DFT results

Task: estimate the BEEF-vdW result for Cs2Rb2Br3I (Cmmm).
Answer: unit cell volume (16 atoms) 813.7 Å³

Q: What does r²SCAN give for Rh2TaSn (I4/mmm)?
A: The unit cell volume is 128.6 Å³ and the number of atoms in the cell is 8.

Q: What does r²SCAN give for Ga3Ag2 (P-3m1, no. 164)?
A: The volume of the unit cell is 93.41 Å³ and the number of atoms in the cell is 5.

Task: estimate the HSE result for CdCa4O5 (I4/m, no. 87).
Answer: cell volume 272.2 Å³ and number of atoms in the cell 20

Task: estimate the DFT-LDA result for A15 AuTa3.
Answer: unit cell volume 136.0 Å³ and number of formula units Z 2

Task: estimate the HSE result for monoclinic CrS.
Answer: volume of the unit cell 139.4 Å³ and number of formula units Z 4

Task: estimate the r2SCAN+U result for NaVO2 (R-3m).
Answer: volume of the conventional unit cell (hexagonal axes, 12 atoms) 125.4 Å³

Q: What does GGA-PBEsol give for CdGd3O (R-3m)?
A: The volume of the conventional unit cell (hexagonal axes) is 326.2 Å³ and the number of formula units Z is 3.

Task: estimate the GGA-PBE result for Ta2CSi (Pmm2, no. 25).
Answer: unit-cell volume (4 atoms) 58.22 Å³

Q: What does r²SCAN give for Nb2BAs (P63/mmc, no. 194)?
A: The unit cell volume (Z = 2) is 119.2 Å³.

Task: estimate the GGA-PBE result for Al2InN3 (P-3m1).
Answer: unit-cell volume 59.69 Å³ and number of formula units Z 1

Task: estimate the MACE-MPA-0 (machine-learned potential) result for ordered Cd0.5Zn0.5SiSb0.5P1.5 (P1, no. 1).
Answer: volume of the conventional unit cell 181.3 Å³ and number of atoms in the cell 8